Simulation summary

LDA gives substitutional sulfur on the selenium site (S_Se) (next to 1 Hf and 2 Ta) in a sheet of HfTaPtSe₆ (1 in 18) an energy of substitution of -0.58 eV.
r²SCAN predicts that LaRuIr₂Si₂ (space group Imma) has a calculated density of 11.35 g/cm³, a ΔE vs. competing phases of 7 meV atom⁻¹, a cohesive energy of 6.58 eV/atom and a density of states at the Fermi level of 0.35 per eV per atom.
r2SCAN+rVV10 with independent particles and HSE06's gap, where absorption reaches 1 per μm gives K₂Na₂BaP₂ (space group R3̄m) (remark: by direct transitions alone, 0.13 eV above the indirect gap) a threshold energy hν for an absorption coefficient of 1 per micron of 1.66 eV.
PBEsol+D3(BJ) gives a slab model of the (001) surface of silicon(IV) oxide (SiO₂) (about 9 Å thick, with Se for the outermost O) a calculated VBM–CBM gap of 2.30 eV.
r²SCAN gives Sr₂Ca₃Ge₃ (space group Fmmm) a calculated VBM–CBM gap of 0.00 eV.
GGA-PBE predicts that HfSiC2 (space group P3m1) has an incompressibility of 171 GPa.
r2SCAN+U+rVV10 gives tungsten trichloride (WCl₃) (space group Immm) a calculated density of 5.09 g/cm³.
HSEsol predicts that chalcostibite copper antimony disulphide has a calculated minimum vertical gap between the valence and conduction bands of 1.55 eV, a calculated electronic band gap Eg with SOC included of 1.51 eV, a calculated density of 4.90 g/cm³ and a ΔE vs. competing phases of 43 meV atom⁻¹. Experiment gives it a smallest direct gap of 1.6 eV (300 K, optical absorption), a band gap of 1.5 eV (direct, p-type) and a density of 4.95 g/cm³ (chalcostibite, natural mineral).